Simulation summary

Task: estimate the r²SCAN+rVV10 result for indium(III) bromide (InBr3) (#12) (for T = 600 K).
Answer: cutoff frequency for 50% of the phonon heat transport 29 cm⁻¹ and cutoff frequency for 90% of the phonon heat transport 78 cm⁻¹

Task: estimate the r²SCAN+U result for MoCrF6 (#148) (for T = 300 K).
Answer: cutoff frequency for 50% of the phonon heat transport 65 cm⁻¹ and cutoff frequency for 90% of the phonon heat transport 179 cm⁻¹

Task: estimate the r²SCAN+rVV10 result for Al2Ag2Te3S (#5) (for T = 300 K).
Answer: cutoff frequency for 50% of the phonon heat transport 22 cm⁻¹ and cutoff frequency for 90% of the phonon heat transport 101 cm⁻¹

Task: estimate the r2SCAN result for BaSi7N10 (Pc) (at 600 K).
Answer: cutoff frequency for 50% of the phonon heat transport 181 cm⁻¹ and cutoff frequency for 90% of the phonon heat transport 548 cm⁻¹

Task: estimate the r2SCAN result for CeOs4B4 (P42/n) (at 300 K).
Answer: cutoff frequency for 50% of the phonon heat transport 72 cm⁻¹ and cutoff frequency for 90% of the phonon heat transport 154 cm⁻¹

Q: What does r²SCAN+rVV10 give for Ga2SbAs (#122) (for T = 300 K)?
A: The cutoff frequency for 50% of the phonon heat transport is 45 cm⁻¹ and the cutoff frequency for 90% of the phonon heat transport is 108 cm⁻¹.

Q: What does r2SCAN give for GaCd2CuS4 (#8) (for T = 300 K)?
A: The cutoff frequency for 50% of the phonon heat transport is 34 cm⁻¹ and the cutoff frequency for 90% of the phonon heat transport is 81 cm⁻¹.

Task: estimate the r2SCAN result for ω-zirconium (for T = 300 K).
Answer: cutoff frequency for 50% of the phonon heat transport 114 cm⁻¹ and cutoff frequency for 90% of the phonon heat transport 155 cm⁻¹

Q: What does r2SCAN give for rhombohedral praseodymium aluminate (for T = 600 K)?
A: The cutoff frequency for 50% of the phonon heat transport is 228 cm⁻¹ and the cutoff frequency for 90% of the phonon heat transport is 533 cm⁻¹.

Task: estimate the r²SCAN+rVV10 result for copper antimony ditelluride (CuSbTe2) (#62) (for T = 300 K).
Answer: cutoff frequency for 50% of the phonon heat transport 27 cm⁻¹ and cutoff frequency for 90% of the phonon heat transport 61 cm⁻¹

Q: What does r2SCAN give for IrO2F (Cc) (at 600 K)?
A: The cutoff frequency for 50% of the phonon heat transport is 72 cm⁻¹ and the cutoff frequency for 90% of the phonon heat transport is 137 cm⁻¹.

Task: estimate the r²SCAN+rVV10 result for AgAlTeS (Cc) (at 300 K).
Answer: cutoff frequency for 50% of the phonon heat transport 26 cm⁻¹ and cutoff frequency for 90% of the phonon heat transport 186 cm⁻¹

Task: estimate the r²SCAN+rVV10 result for pyrite-type CdSe2 (for T = 300 K).
Answer: cutoff frequency for 50% of the phonon heat transport 30 cm⁻¹ and cutoff frequency for 90% of the phonon heat transport 90 cm⁻¹

Task: estimate the r²SCAN+U result for Ni2ZnO4 (#88) (for T = 600 K).
Answer: cutoff frequency for 50% of the phonon heat transport 81 cm⁻¹ and cutoff frequency for 90% of the phonon heat transport 224 cm⁻¹

Task: estimate the r2SCAN result for LiAsO3 (C2/c) (at 300 K).
Answer: cutoff frequency for 50% of the phonon heat transport 59 cm⁻¹ and cutoff frequency for 90% of the phonon heat transport 374 cm⁻¹

Task: estimate the r2SCAN result for LiBeSb (P63mc) (at 600 K).
Answer: cutoff frequency for 50% of the phonon heat transport 80 cm⁻¹ and cutoff frequency for 90% of the phonon heat transport 110 cm⁻¹

Task: estimate the r2SCAN result for lithium metasilicate (Li2SiO3) (#36) (for T = 600 K).
Answer: cutoff frequency for 50% of the phonon heat transport 98 cm⁻¹ and cutoff frequency for 90% of the phonon heat transport 351 cm⁻¹

Task: estimate the r²SCAN+rVV10 result for AgGaTeSe (Cc) (at 300 K).
Answer: cutoff frequency for 50% of the phonon heat transport 29 cm⁻¹ and cutoff frequency for 90% of the phonon heat transport 85 cm⁻¹

Task: estimate the r2SCAN result for C5A3 (pentacalcium trialuminate) (for T = 600 K).
Answer: cutoff frequency for 50% of the phonon heat transport 64 cm⁻¹ and cutoff frequency for 90% of the phonon heat transport 377 cm⁻¹

Task: estimate the r²SCAN+U result for tetragonal spinel iron chromite (for T = 600 K).
Answer: cutoff frequency for 50% of the phonon heat transport 73 cm⁻¹ and cutoff frequency for 90% of the phonon heat transport 271 cm⁻¹

Task: estimate the r2SCAN result for Ca4LiB3N6 (#229) (for T = 600 K).
Answer: cutoff frequency for 50% of the phonon heat transport 109 cm⁻¹ and cutoff frequency for 90% of the phonon heat transport 229 cm⁻¹

Q: What does r2SCAN give for Sn7Ti3O20 (#65) (for T = 600 K)?
A: The cutoff frequency for 50% of the phonon heat transport is 88 cm⁻¹ and the cutoff frequency for 90% of the phonon heat transport is 202 cm⁻¹.

Q: What does r²SCAN+U give for NiMg2O3 (#164) (for T = 300 K)?
A: The cutoff frequency for 50% of the phonon heat transport is 123 cm⁻¹ and the cutoff frequency for 90% of the phonon heat transport is 347 cm⁻¹.

Q: What does r²SCAN+rVV10 give for Al2BaSe2S2 (#66) (for T = 300 K)?
A: The cutoff frequency for 50% of the phonon heat transport is 42 cm⁻¹ and the cutoff frequency for 90% of the phonon heat transport is 157 cm⁻¹.

Q: What does r2SCAN give for magnesium sulfide (MgS) (#160) (for T = 600 K)?
A: The cutoff frequency for 50% of the phonon heat transport is 92 cm⁻¹ and the cutoff frequency for 90% of the phonon heat transport is 182 cm⁻¹.

Q: What does r2SCAN give for orthorhombic lanthanum disulfide (for T = 300 K)?
A: The cutoff frequency for 50% of the phonon heat transport is 53 cm⁻¹ and the cutoff frequency for 90% of the phonon heat transport is 131 cm⁻¹.

Q: What does r2SCAN give for CaLaO4B (#62) (for T = 300 K)?
A: The cutoff frequency for 50% of the phonon heat transport is 57 cm⁻¹.

Task: estimate the r²SCAN+rVV10 result for Nb3SeBr7 (#156) (for T = 300 K).
Answer: cutoff frequency for 50% of the phonon heat transport 37 cm⁻¹ and cutoff frequency for 90% of the phonon heat transport 76 cm⁻¹

Task: estimate the r2SCAN result for double perovskite NbLuCa2O6 (for T = 300 K).
Answer: cutoff frequency for 50% of the phonon heat transport 59 cm⁻¹ and cutoff frequency for 90% of the phonon heat transport 218 cm⁻¹

Q: What does r2SCAN give for sulvanite VCu3S4 (#215) (for T = 600 K)?
A: The cutoff frequency for 50% of the phonon heat transport is 35 cm⁻¹ and the cutoff frequency for 90% of the phonon heat transport is 76 cm⁻¹.

Task: estimate the r2SCAN result for dolomite-type SrSnB2O6 (for T = 600 K).
Answer: cutoff frequency for 50% of the phonon heat transport 67 cm⁻¹ and cutoff frequency for 90% of the phonon heat transport 172 cm⁻¹

Task: estimate the r2SCAN result for ZrPtBa2O6 (#225) (for T = 300 K).
Answer: cutoff frequency for 50% of the phonon heat transport 70 cm⁻¹ and cutoff frequency for 90% of the phonon heat transport 212 cm⁻¹